We ran DFT (r2SCAN) on the 155Gd Mössbauer spectrum of GdScO3 [P63/mmc] and found that its Gd IS (vs. SmPd3 source) is 0.54 mm/s, its Gd Mössbauer quadrupole coupling constant e²qQ is 10.92 mm/s, its electric field gradient Vzz at Gd is 24.8 ×10²¹ V/m² and its η of the EFG at Gd is 0.00.

We ran r2SCAN+rVV10 on the 155Gd Mössbauer spectrum of GdBr2F [P6_3/mmc, no. 194] and found that its Gd IS (vs. SmPd3 source) is 0.62 mm/s, its Gd Mössbauer quadrupole coupling constant e²qQ is 6.88 mm/s, its electric field gradient Vzz at Gd is 15.6 ×10²¹ V/m² and its η of the EFG at Gd is 0.00.

We ran DFT (r2SCAN) on the 155Gd Mössbauer spectrum of PdGd2RaO5 [P4/mbm, no. 127] and found that its Gd IS (vs. SmPd3 source) is 0.55 mm/s, its Gd Mössbauer quadrupole coupling constant e²qQ is 4.93 mm/s, its electric field gradient Vzz at Gd is 11.2 ×10²¹ V/m² and its η of the EFG at Gd is 0.07.